compound  space group  method  result
Zn2Au8Cu3  Cmmm  DFT (r2SCAN)  convex hull distance ΔE_hull 63 meV atom⁻¹; cohesion energy 3.28 eV/atom; density of states at the Fermi energy 0.25 per eV per atom; bare Sommerfeld coefficient 7.5 mJ/(mol K²); density ρ 14.11 g/cm3; formation energy with SOC -0.063 eV/atom
Y5Si2B8  P4/mbm  DFT (r2SCAN)  convex hull distance ΔE_hull 0.0 meV atom⁻¹; cohesion energy 6.04 eV/atom; density of states at the Fermi energy 0.29 per eV per atom; bare Sommerfeld coefficient 10.2 mJ/(mol K²); density ρ 4.59 g/cm3
In2AgMg8  P4/mmm  DFT (r2SCAN)  convex hull distance ΔE_hull 47 meV atom⁻¹; cohesion energy 2.02 eV/atom; density of states at the Fermi energy 0.33 per eV per atom; bare Sommerfeld coefficient 8.6 mJ/(mol K²); density ρ 3.59 g/cm3
VPu2Na3Se6  C2/m  DFT (r2SCAN)  convex hull distance ΔE_hull 22 meV atom⁻¹; cohesion energy 4.02 eV/atom; density of states at the Fermi energy 0.17 per eV per atom; bare Sommerfeld coefficient 4.9 mJ/(mol K²); density ρ 6.04 g/cm3; formation energy with SOC -1.559 eV/atom
Ru2CaSrO6  Pmc2_1  DFT (r2SCAN)  convex hull distance ΔE_hull 11 meV atom⁻¹; cohesion energy 5.40 eV/atom; density of states at the Fermi energy 0.29 per eV per atom; bare Sommerfeld coefficient 6.9 mJ/(mol K²); density ρ 6.01 g/cm3
SnSr3N  Pm-3m  r²SCAN+rVV10  convex hull distance ΔE_hull 10 meV atom⁻¹; cohesion energy 3.64 eV/atom; density of states at the Fermi energy 0.76 per eV per atom; bare Sommerfeld coefficient 8.90 mJ/(mol K²); density ρ 4.64 g/cm3; formation energy with SOC -0.821 eV/atom
PdMg4Y  Pmma  DFT (r2SCAN)  convex hull distance ΔE_hull 19 meV atom⁻¹; cohesion energy 2.86 eV/atom; density of states at the Fermi energy 0.52 per eV per atom; bare Sommerfeld coefficient 7.32 mJ/(mol K²); density ρ 3.61 g/cm3
Sn4Mg3Ca2  Cmce  DFT (r2SCAN)  convex hull distance ΔE_hull 123 meV atom⁻¹; cohesion energy 2.85 eV/atom; density of states at the Fermi energy 0.57 per eV per atom; bare Sommerfeld coefficient 12.06 mJ/(mol K²); density ρ 4.41 g/cm3; formation energy with SOC -0.366 eV/atom
Co7Hf2  Fmmm  DFT (r2SCAN)  convex hull distance ΔE_hull 23 meV atom⁻¹; cohesion energy 5.29 eV/atom; density of states at the Fermi energy 0.93 per eV per atom; bare Sommerfeld coefficient 19.62 mJ/(mol K²); density ρ 11.05 g/cm3; formation energy with SOC -0.203 eV/atom
Y6P3TeSe2  C2/m  DFT (r2SCAN)  convex hull distance ΔE_hull 18 meV atom⁻¹; cohesion energy 5.47 eV/atom; density of states at the Fermi energy 0.35 per eV per atom; bare Sommerfeld coefficient 9.8 mJ/(mol K²); density ρ 5.19 g/cm3; formation energy with SOC -1.952 eV/atom
In3Zn2Ba3  Cmcm  DFT (r2SCAN)  convex hull distance ΔE_hull 42 meV atom⁻¹; cohesion energy 2.48 eV/atom; density of states at the Fermi energy 0.54 per eV per atom; bare Sommerfeld coefficient 10.24 mJ/(mol K²); density ρ 5.65 g/cm3
Y3Ni3In  Cmcm  DFT (r2SCAN)  convex hull distance ΔE_hull 53 meV atom⁻¹; cohesion energy 4.54 eV/atom; density of states at the Fermi energy 0.74 per eV per atom; bare Sommerfeld coefficient 12.25 mJ/(mol K²); density ρ 6.61 g/cm3
Ru3Y3Ce  R3m  DFT (r2SCAN)  convex hull distance ΔE_hull 18 meV atom⁻¹; cohesion energy 5.43 eV/atom; density of states at the Fermi energy 0.52 per eV per atom; bare Sommerfeld coefficient 8.54 mJ/(mol K²); density ρ 7.69 g/cm3
GaAg2Mg  P4/mmm  DFT (r2SCAN)  convex hull distance ΔE_hull 26 meV atom⁻¹; cohesion energy 2.67 eV/atom; density of states at the Fermi energy 0.28 per eV per atom; bare Sommerfeld coefficient 2.64 mJ/(mol K²); density ρ 7.45 g/cm3
Sc2CBi  R-3m  DFT (r2SCAN)  convex hull distance ΔE_hull 10 meV atom⁻¹; cohesion energy 5.26 eV/atom; density of states at the Fermi energy 0.28 per eV per atom; bare Sommerfeld coefficient 2.64 mJ/(mol K²); density ρ 6.84 g/cm3; formation energy with SOC -0.755 eV/atom
NbTiZr2O  P4/mmm  DFT (r2SCAN)  convex hull distance ΔE_hull 79 meV atom⁻¹; cohesion energy 6.22 eV/atom; density of states at the Fermi energy 0.75 per eV per atom; bare Sommerfeld coefficient 8.80 mJ/(mol K²); density ρ 6.71 g/cm3
AgAuZn2  Cm  DFT (r2SCAN)  convex hull distance ΔE_hull 26 meV atom⁻¹; cohesion energy 2.44 eV/atom; density of states at the Fermi energy 0.23 per eV per atom; bare Sommerfeld coefficient 2.16 mJ/(mol K²); density ρ 11.6 g/cm3; formation energy with SOC -0.138 eV/atom
Fe3NiSr4O12  Im-3m  r²SCAN+U  convex hull distance ΔE_hull 23 meV atom⁻¹; density of states at the Fermi energy 0.22 per eV per atom; bare Sommerfeld coefficient 10.6 mJ/(mol K²); density ρ 5.66 g/cm3
GeNb4Te4  Pbam  r²SCAN+rVV10  convex hull distance ΔE_hull 0.0 meV atom⁻¹; cohesion energy 5.16 eV/atom; density of states at the Fermi energy 0.15 per eV per atom; bare Sommerfeld coefficient 3.24 mJ/(mol K²); density ρ 6.62 g/cm3; formation energy with SOC -0.583 eV/atom
Pt3PdZr2Si4  P-4m2  DFT (r2SCAN)  convex hull distance ΔE_hull 65 meV atom⁻¹; cohesion energy 6.04 eV/atom; density of states at the Fermi energy 0.34 per eV per atom; bare Sommerfeld coefficient 8.1 mJ/(mol K²); density ρ 10.12 g/cm3; formation energy with SOC -0.920 eV/atom
PdSc6Se3S2  C2/m  DFT (r2SCAN)  convex hull distance ΔE_hull 75 meV atom⁻¹; cohesion energy 5.21 eV/atom; density of states at the Fermi energy 0.50 per eV per atom; bare Sommerfeld coefficient 14.2 mJ/(mol K²); density ρ 4.81 g/cm3
MgAg7F12  R-3  DFT (r2SCAN)  convex hull distance ΔE_hull 103 meV atom⁻¹; cohesion energy 3.16 eV/atom; density of states at the Fermi energy 0.29 per eV per atom; bare Sommerfeld coefficient 13.8 mJ/(mol K²); density ρ 4.11 g/cm3
Sn2Pt2Ca  P4/nmm  DFT (r2SCAN)  convex hull distance ΔE_hull 51 meV atom⁻¹; cohesion energy 4.79 eV/atom; density of states at the Fermi energy 0.39 per eV per atom; bare Sommerfeld coefficient 4.65 mJ/(mol K²); density ρ 9.93 g/cm3; formation energy with SOC -0.762 eV/atom
RhCu3Tl2F12  C2/m  DFT (r2SCAN)  convex hull distance ΔE_hull 20 meV atom⁻¹; cohesion energy 3.64 eV/atom; density of states at the Fermi energy 0.19 per eV per atom; bare Sommerfeld coefficient 7.9 mJ/(mol K²); density ρ 5.63 g/cm3; formation energy with SOC -1.847 eV/atom